DFT results

formula, symmetry, theory, remark, result
Ti₇MnGe₄, C2/m, HSE06, -, cell volume (Z = 2) 368.4 Å³; volume per atom 15.35 Å³
LaNpF₆, Amm2, r2SCAN+U, -, unit cell volume (16 atoms) 217.3 Å³
Sb2SnTe5, P1, r2SCAN+D3(BJ), -, cell volume V (8 atoms) 310.4 Å³
Hg₃BeTe₄, I-42m, r2SCAN+rVV10, -, unit cell volume (Z = 2) 497.6 Å³
SrCu6O4, Pbcn, r2SCAN+U, -, unit-cell volume (44 atoms) 651.6 Å³; volume per atom 14.81 Å³
WZr₂S₄Se₂, P-6m2, GFN1-xTB (tight binding), doubtful: it relaxed to a cell whose proportions differ from the given one's by over 8%, cell volume (9 atoms) 185.6 Å³
hcp In, P63/mmc, PET-OMAD-S (machine-learned potential), -, cell volume 51.38 Å³; number of atoms in the cell 2; volume per atom 25.69 Å³
PdH, Fm-3m, PBE, -, unit cell volume 70.56 Å³; number of formula units Z 4
HfW2, P63/mmc, r2SCAN+SOC, -, cell volume 218.4 Å³; number of formula units Z 4
NaAg₃Al, P6/mmm, r²SCAN, -, conventional cell volume (Z = 2) 192.6 Å³; volume per atom 19.26 Å³
AgCu₂PS₄, Pmn2₁, r²SCAN, -, volume of the conventional unit cell 295.5 Å³; number of formula units Z 2; volume per atom 18.47 Å³
InHgBi₂Sb₂, Pm, HSE12, -, unit cell volume 183.9 Å³; number of formula units Z 1